A substitutional lithium impurity at the zinc site in ordered Cd0.75Zn0.25S (P-43m, cubic) was studied in r2SCAN with HSE06 band edges, where its N_unpaired (q = +1) equals 0.00, its N_unpaired (q = 0) equals 1 and its N_unpaired (q = -1) equals 0.00.
A sulfur self-interstitial in Sc2S3 (C2/m, monoclinic) was studied in r2SCAN with HSE06 band edges, where its N_unpaired (q = +2) equals 0.00, its N_unpaired (q = +1) equals 1 and its N_unpaired (q = 0) equals 0.00.